At the DFT (r2SCAN) level, Mn5Rh in Cmmm shows an unscreened plasma energy of the conduction electrons of 3.48 eV, a lowest of the three principal unscreened plasma energies of 2.42 eV, a position of the lowest plasmon resonance of 10.60 eV, a solar absorptance at zero transmittance of 45 %, a T_vis of a 10 nm film of 18 % and a width of the photon-energy range with hyperbolic dispersion of 0.00 eV.
According to DFT (r2SCAN), cadmium metagermanate (CdGeO₃) in R3̄c, #167 has a calculated E_gap of 1.79 eV.
According to DFT (r2SCAN), CoCrZr in Amm2, #38 has a saturation magnetic polarisation J_s of 0.40 T and an electron spin polarisation at ε_F of -20 %.
At the r²SCAN+U+rVV10 level, VNpRbCl₆ in P3̄1c, #163 shows an E_hull of 82 meV atom⁻¹, a ρ_calc of 3.44 g/cc and a formation energy with SOC of -2.051 eV per atom.
According to r²SCAN+rVV10, non-crystalline (Nb₂O₅)₀.₄₂₉(TiO₂)₀.₂₇₁(HfO₂)₀.₁₈₆(ZrO₂)₀.₁₁₄ (remark: a learned potential made the glass) has a harmonic phonon specific heat at 100 K of 0.183 kJ/(kg K), a harmonic phonon specific heat at 150 K of 0.282 kJ/(kg K), a harmonic phonon specific heat at 200 K of 0.359 kJ/(kg K), a harmonic phonon specific heat at 250 K of 0.416 kJ/(kg K), a harmonic phonon specific heat at room temperature of 0.459 kJ/(kg K) and a harmonic phonon specific heat at 400 K of 0.515 kJ/(kg K).
At the DFT (r2SCAN) level, Ca2SnGe in P21/m shows an ε_2^inter(3 eV) of 16 and an ε_2^inter(5 eV) of 5.9.
According to HSE06 + spin-orbit coupling, holes in SnCa₃F₂ in Cmcm, #63 has an absolute Seebeck coefficient S(T = 300 K) at doping level N = 1e+18 cm⁻³ of 582 uV/K, an absolute Seebeck coefficient S(T = 300 K) at doping level N = 1e+19 cm⁻³ of 385 uV/K, an absolute Seebeck coefficient S(T = 300 K) at doping level N = 1e+20 cm⁻³ of 201 uV/K and an absolute Seebeck coefficient S(T = 300 K) at doping level N = 1e+21 cm⁻³ of 53 uV/K.
According to DFT (PBEsol), Ag₃CuLaSi₂ in Amm2, #38 (biaxially strained by -1.5% in the (001) plane) has an average volume per atom of 17.4 Å³/atom.
At the DFT (r2SCAN) level, Co substituting for Fe in FeLaCN in P4/nmm, #129 (sublattice concentration 1/8) shows an average DOS within approximately ±0.4 eV of the Fermi level of 0.346 states/eV per atom.
At the DFT-LDA level, Nb2CSe2 in R-3m (started as C2/m) (remark: doubtful: it includes the strain energy of another functional's geometry) shows an E − E(P3̄m1) of 4.67 meV atom⁻¹.
At the DFT (r2SCAN) level, AlGa₅Y₂ in I4/mmm, #139 shows a modulus of elasticity in shear of 46.9 GPa, a modulus of elasticity in tension of 116 GPa, a Poisson's ratio of 0.24, a ρ_calc of 6.01 g/cc, a modulus of hydrostatic compression of 73.5 GPa and a universal elastic anisotropy (A_U) of 0.01.
At the r²SCAN shifted to the HSE06 gap level, VBiBa₂O₆ in Cmc2₁, #36 shows a static refractive index n(0) of 1.96, an optical dielectric constant of 3.83, an optical constant n at 589 nm of 2.01, a Δn (long-wavelength limit) of 0.114, a Δn at 589 nm of 0.128 and a reciprocal dispersive power of 26.